formula & space group & case & functional & result \\
\hline
HKO$_{10}$P$_{3}$Sm & P$\bar{1}$, #2 & calculated at 300 K & r²SCAN & lattice contribution to the thermal conductivity 1.3 W/m-K; κ$_{L}$ (isotopically pure) 1.3 W/m-K; κ$_{L}$ at 100 nm grain size 1.1 W/m-K; lattice heat diffusivity 0.66 mm²/s; volumetric specific heat at constant volume 1.97 MJ/(m³ K); specific-heat-weighted anharmonic phonon linewidth in percent of frequency 3.3 \\
AgGeO$_{6}$Te & C2/c, #15 & calculated at 300 K & r²SCAN & lattice contribution to the thermal conductivity 10 W/m-K; κ$_{L}$ (isotopically pure) 10 W/m-K; κ$_{L}$ at 100 nm grain size 6.2 W/m-K; lattice heat diffusivity 3.9 mm²/s; volumetric specific heat at constant volume 2.53 MJ/(m³ K); specific-heat-weighted anharmonic phonon linewidth in percent of frequency 1.1 \\
BiCuO$_{3}$ & P2$_{1}$/c, #14 & calculated at 300 K & r²SCAN & lattice contribution to the thermal conductivity 3.2 W/m-K; κ$_{L}$ (isotopically pure) 3.2 W/m-K; κ$_{L}$ at 100 nm grain size 2.3 W/m-K; lattice heat diffusivity 1.3 mm²/s; volumetric specific heat at constant volume 2.41 MJ/(m³ K); specific-heat-weighted anharmonic phonon linewidth in percent of frequency 1.9 \\
Mg$_{2}$NiO$_{4}$ & Imma, #74 & calculated at 600 K & r2SCAN+U & lattice contribution to the thermal conductivity 14 W/m-K; κ$_{L}$ (isotopically pure) 14 W/m-K; κ$_{L}$ at 100 nm grain size 9.4 W/m-K; lattice heat diffusivity 3.7 mm²/s; volumetric specific heat at constant volume 3.75 MJ/(m³ K); specific-heat-weighted anharmonic phonon linewidth in percent of frequency 1.6 \\
CaAg2O4 & I41/a & at 300 K & r²SCAN & κ$_{lat}$ (a axis) 11 W/m-K; κ$_{L}$,b 11 W/m-K; lattice thermal conductivity κ$_{l}$ in the c direction 12 W/m-K \\
FeO$_{11}$P$_{3}$ & C2/c, #15 & calculated at 600 K & r2SCAN+U & κ$_{lat}$ (a axis) 2.0 W/m-K; κ$_{L}$,b 0.89 W/m-K; lattice thermal conductivity κ$_{l}$ in the c direction 1.5 W/m-K \\
MnPtGeO6 & P-31c & at 600 K & r2SCAN+U & lattice contribution to the thermal conductivity 6.5 W/m-K; κ$_{L}$ (isotopically pure) 6.5 W/m-K; κ$_{L}$ at 100 nm grain size 5.2 W/m-K; lattice heat diffusivity 1.7 mm²/s; volumetric specific heat at constant volume 3.89 MJ/(m³ K); specific-heat-weighted anharmonic phonon linewidth in percent of frequency 2.4 \\
low-temperature GeS$_{2}$ & Fdd2, #43 & calculated at 300 K & r2SCAN+rVV10 & lattice contribution to the thermal conductivity 0.97 W/m-K; κ$_{L}$ (isotopically pure) 0.99 W/m-K; κ$_{L}$ at 100 nm grain size 0.80 W/m-K; lattice heat diffusivity 0.68 mm²/s; volumetric specific heat at constant volume 1.43 MJ/(m³ K); specific-heat-weighted anharmonic phonon linewidth in percent of frequency 2.2 \\